formula & symmetry & method & result \\
\hline
Ba$_2$KCsSb$_2$ & P-6m2 & SevenNet-l3i5 (machine-learned potential) & cell volume (12 atoms) 494.3 Å³; volume per atom 41.19 Å³ \\
Cd$_4$PbTe$_5$ & Imm2 & HSE06 hybrid DFT & cell volume 752.3 Å³; number of atoms in the cell 20; volume per atom 37.62 Å³ \\
breithauptite (NiSb) & - & DFT (PBEsol) & cell volume 67.34 Å³; number of atoms in the cell 4 \\
Cr$_2$La$_2$CSi$_2$ & I4/mmm & DFT (PBEsol) & cell volume 248.9 Å³; number of atoms in the cell 14 \\
Sn$_2$CuCo$_9$ & P-3m1 & DFT (PBEsol) & cell volume (12 atoms) 143.7 Å³; volume per atom 11.98 Å³ \\
ErPO$_4$ & Cmcm & r2SCAN meta-GGA & cell volume (Z = 4) 312.7 Å³ \\
LiEuErSe3 & C2/m & PBE+U & cell volume 605.8 Å³; number of formula units Z 4 \\
FeRbCs$_2$O$_3$ & P2$_1$3 & PBE+U & cell volume (Z = 4) 773.1 Å³; volume per atom 27.61 Å³ \\
SnMg$_3$SrSbF & P4/nmm & r2SCAN meta-GGA & cell volume 342.4 Å³; number of formula units Z 2; volume per atom 24.46 Å³ \\
AlAgAu$_5$ & P4/mmm & DFT (PBEsol) & cell volume 121.8 Å³; number of formula units Z 1; volume per atom 17.40 Å³ \\
PbCs$_2$F$_6$ & P-3m1 & r2SCAN meta-GGA & cell volume (9 atoms) 179.0 Å³ \\
Hf6Zr2C & R-3m & r2SCAN meta-GGA & cell volume (hexagonal axes) 557.5 Å³; number of atoms in the cell 27 \\